DFT results

PET-OMAD-S (machine-learned potential) predicts that monoclinic Au3Sc3S3Te2Se (Cm) has a formation energy per atom of -0.94 eV per atom.
r²SCAN+SOC predicts that a neutral Cu-on-Mg antisite defect in hexagonal SrMgCu2 (P63/mmc) (32-atom supercell) has a DOS within ~0.4 eV of EF of 0.439 states/eV per atom.
DFT (r2SCAN) gives monoclinic Sc2Mo2Cr7Co (Pm) (large pair separation) a DOS within ~0.4 eV of EF of 0.982 states/eV per atom and a defect pairing energy (negative when pairing is favourable) of -0.120 eV.
DFT (r2SCAN) predicts that monoclinic Cu8Al2Si (C2/m) has a formation energy per atom of -0.14 eV per atom.
r²SCAN shifted to the HSE06 gap gives tetragonal zirconia (P4/nbm) a n(0) of 2.17, an electronic dielectric constant of 4.71, an index of refraction at 589 nm of 2.21, a birefringence Δn at long wavelengths of 0.038, an optical birefringence at 589 nm of 0.041 and a V-number of 40. Measurements on ZrO2 (baddeleyite, P21/c) find a size of the birefringence of 0.07 (single crystal, at 589 nm). Measurements on ZrO2 (phase not stated) find a refractive index of 2.19 and an electronic permittivity of 4.8 (from refractive index squared).
r²SCAN+SOC gives tetragonal Ca2AgAl7 (P4mm) a formation energy per atom of -0.28 eV per atom.
DFT (r2SCAN) predicts that orthorhombic Sc3MnC3 (Cmcm) has a Mn–C nearest-neighbor distance of 1.80 angstrom and a Sc–C nearest-neighbor distance of 2.22 angstrom.
PBEsol+DMFT predicts that tetragonal Ru8Ag (I4/mmm) has a largest lasting magnetic moment of any d shell in the paramagnetic regime of 0.457 μB, an instantaneous d-shell moment (maximum over sites) of 1.649 μB and a ratio of the quasiparticle effective mass to the band mass of 1.607.
r²SCAN+rVV10 predicts that hexagonal CsMo3Se3 (P63/m) has a partial DOS of Mo 4d states at EF per eV and Mo atom of 0.016 and a partial DOS of Se 4p states at EF per eV and Se atom of 0.003.
r²SCAN+rVV10 gives monoclinic Ag2Hg2US6 (C2/m) an electron DOS effective mass of 22 m₀, a 300 K effective density of conduction-band states NC of 2.7e+21 per cm³, an energy offset of the second conduction band from the first of 0.07 eV, a mh of 0.87 m₀, a hole density-of-states effective mass of 1.3 m₀ and an effective density of states for holes at T = 300 K of 3.8e+19 per cm³.
derived from AMSET without the carriers' screening of phonons (r²SCAN's bands fitted to HSE06's, with spin-orbit coupling), and from the phonons' Boltzmann equation (r²SCAN) gives HgZnS2 (R3m) a maximum n-type thermoelectric figure of merit at 900 K (κL scaled from 300 K) of 0.536.
DFT (r2SCAN) gives cubic BaScO3 (Pm-3m) an average atomic basin volume of barium from Bader analysis of 22.6 Å³, an average atomic basin volume of scandium from Bader analysis of 8.1 Å³ and an average atomic basin volume of oxygen from Bader analysis of 14.1 Å³.